CaScLi2Ga2 (P-3m1); HSE06; unit cell volume (6 atoms) 125.5 Å³
NdOsSi (Pnma); r2SCAN; unit cell volume 226.7 Å³; number of formula units Z 4
tetragonal Ti₄C (I4₁/amd); PET-OMat-S (machine-learned potential); unit cell volume (Z = 4) 288.6 Å³
α-LiAlO2 (R-3m); SevenNet-0 (machine-learned potential); unit cell volume (hexagonal axes) 99.73 Å³; number of formula units Z 3; volume per atom 8.311 Å³
Th3As4 (I-43d); HSE06; unit cell volume 695.2 Å³; number of formula units Z 4
rhombohedral HfMoSiN (R3m); PBEsol; unit cell volume (hexagonal axes, Z = 3) 164.5 Å³; volume per atom 13.71 Å³
orthorhombic Ta₃Ti₂CoO₁₂ (Cmm2); r2SCAN; unit cell volume (Z = 2) 402.8 Å³
orthorhombic LiNa₂N₃O₆ (Imm2); MACE-MPA-0 (machine-learned potential); unit cell volume 309.7 Å³; number of atoms in the cell 24; volume per atom 12.90 Å³
trigonal MgYLiN₂ (P3m1); r2SCAN; unit cell volume (Z = 1) 60.10 Å³
Zr3HfN4 (Cmmm); PBE; unit cell volume (16 atoms) 192.4 Å³
cubic BeSe₂ (Pa3̄); r2SCAN; unit cell volume 209.0 Å³; number of atoms in the cell 12
tetragonal AlGaPSb (P4̄m2); r2SCAN; unit cell volume 195.9 Å³; number of formula units Z 2
Ti3Ta3GeSi2 (P-62m); r2SCAN; unit cell volume (Z = 1) 142.7 Å³; volume per atom 15.86 Å³
InN (P-6m2); GFN1-xTB (tight binding); unit cell volume 30.46 Å³; number of formula units Z 1
Ba2Sc2Cu13 (R3m); r2SCAN; unit cell volume (hexagonal axes) 1013 Å³; number of formula units Z 3; volume per atom 19.87 Å³
monoclinic ordered SnS₀.₈Se₁.₂ (C2/m); rev-vdW-DF2; unit cell volume (30 atoms) 749.4 Å³